Calculated properties

Task: estimate the r²SCAN result for SnZnMgF6 (P312) (remark: signs depend on the cell's orientation).
Answer: nonlinear optical coefficient d22 0.09 pm/V

Q: What does r²SCAN give for Bi2SnPd9 (P4/mmm)?
A: The imaginary part of the dielectric constant due to interband transitions at 0.5 eV is 46, the imaginary part of the dielectric constant due to interband transitions at 0.75 eV is 25, the imaginary part of the dielectric constant due to interband transitions at 1 eV is 27, the imaginary part of the dielectric constant due to interband transitions at 1.25 eV is 35, the imaginary part of the dielectric constant due to interband transitions at 1.5 eV is 38 and the imaginary part of the dielectric constant due to interband transitions at 2 eV is 33.

Q: What does HSE give for Ru_In in non-crystalline In–Ga–Zn–O (14.3 at.% In, 14.3 at.% Ga, 14.3 at.% Zn and 57.1 at.% O) (averaged over sites) (remark: this method failed its lab check; a learned potential made the glass; often metastable)?
A: The acceptor level (0/-) above Ev is 3.66 eV and the acceptor level (0/-) below Ec is -0.97 eV.

Q: What does r²SCAN give for RbCsAs2F8 (C2)?
A: The lowest zone-center optical phonon frequency (negative if imaginary) is 36.90 cm⁻¹, the average high-frequency dielectric constant is 2.123 and the directionally averaged long-wavelength refractive index is 1.457.

Task: estimate the r²SCAN result for Tl2YEu (P4/mmm).
Answer: occupation n_5d per Eu atom 1.5, occupied Eu 5d band centre relative to EF -2.70 eV, occupation n_4f per Eu atom 6.9, occupied Eu 4f band centre relative to EF -0.49 eV, occupation n_4d per Y atom 1.9 and occupied Y 4d band centre relative to EF -2.09 eV

Q: What does r²SCAN+rVV10 give for TiSnSe2Te2 (P2/m)?
A: The average volume per atom is 28 A^3/atom.

Q: What does r²SCAN + spin-orbit coupling give for electrons in Ca4PtO6 (R-3c)?
A: The Seebeck coefficient (1e+18 cm⁻³ doping, 300 K) is -715 μV K⁻¹, the Seebeck coefficient (1e+19 cm⁻³ doping, 300 K) is -517 μV K⁻¹, the Seebeck coefficient (1e+20 cm⁻³ doping, 300 K) is -325 μV K⁻¹ and the Seebeck coefficient (1e+21 cm⁻³ doping, 300 K) is -153 μV K⁻¹.

Q: What does r²SCAN give for Cu2Gd4O (I4/mmm)?
A: The occupation n_2p per O atom is 4.8 and the occupied O 2p band centre relative to EF is -5.72 eV.

Task: estimate the GGA-PBEsol result for BiRb2OF5 (I4mm).
Answer: ΔEf -2.2 eV/atom

Task: estimate the r²SCAN result for Ga2ZnNb (I-4m2).
Answer: shear elastic modulus 85.7 GPa, elastic modulus (E) 212 GPa, Poisson coefficient 0.23, theoretical density 7.92 g/cm^3, incompressibility K 132 GPa and elastic anisotropy (universal index) 1.2

Task: estimate the r²SCAN + spin-orbit coupling result for C11H13FO4 (C2).
Answer: magnitude of the valence-band spin splitting 0.00 meV and conduction-band spin splitting 0.00 meV

Task: estimate the r²SCAN result for a single copper impurity atom in orthorhombic W2C (remark: it replaces W).
Answer: ΔH_soln (at solute saturation) 1.35 eV and volume difference relative to the pure host -1.4 Å³ per solute atom

Q: What does r²SCAN+SOC give for W2ZrTiC4 (P2/m)?
A: The ΔEf is -0.5 eV/atom.

Q: What does r²SCAN give for double perovskite La2CuIrO6 (P-1)?
A: The magnitude of the Cu spin magnetic moment with spin-orbit coupling is 0.58 Bohr magnetons.

Task: estimate the r²SCAN result for SrBa3F8 (I4/mmm) (300 K).
Answer: third- to second-order force ratio F3/F2 in percent at classical thermal displacements 23, four-phonon percentage of the total scattering rate of heat-carrying phonons 7 and coherence contribution to lattice thermal conductivity in percent 6

Q: What does r²SCAN+rVV10 give for YGe3 (010) [Cmcm] deposited on TaN (100) [Fm-3m]?
A: The minimum distance across the interface d_min is 2.66 Å and the CPD is 1.90 eV.

Q: What does r²SCAN give for ZnRbPO4 (P21)?
A: The elastic constant C46 is -4.0 GPa.

Task: estimate the r²SCAN result for SrGa2P4O14 (P-1) (600 K).
Answer: frequency at which the normalised accumulated lattice thermal conductivity for 100 nm crystallites reaches 50% 100 cm⁻¹ and frequency at which the normalised accumulated lattice thermal conductivity for 100 nm crystallites reaches 90% 403 cm⁻¹

Q: What does r²SCAN+U give for BiCeO2Cl2 (P4mm)?
A: The effective DOS Nv (T = 300 K) is 2.2e+21 cm⁻³, the energy offset ΔE to the next same-spin valence band is 2.20 eV and the energy distance to the opposite-spin VBM is 2.25 eV.

Q: What does CAM-B3LYP give for Ga4P2AsSb (P3m1) (uniaxial [1-100] strain of +2%, laterally clamped)?
A: The theoretical electronic band gap is 2.6 eV.

Task: estimate the SevenNet-0 (machine-learned potential) result for AuCu3-type Al3U (remark: not the ground state).
Answer: lowest zone-center optical phonon frequency (negative if imaginary) 126.0 cm⁻¹

Q: What does r²SCAN give for AuScGe (P63mc)?
A: The optical absorption per unit volume of a small spherical particle in water between 400 and 700 nm is 9.6 μm²/μm³ and the optical absorption per unit volume of a small spherical particle in water between 700 and 1350 nm is 2.9 μm²/μm³.

Task: estimate the r²SCAN result for Al2Ag3Mg (P4/mmm).
Answer: partial DOS of Ag 4d states at EF per eV and Ag atom 0.044 and partial DOS of Al 3p states at EF per eV and Al atom 0.23

Task: estimate the PET-OMat-S (machine-learned potential) result for SnIrScMg (F-43m).
Answer: ΔEf -0.5 eV/atom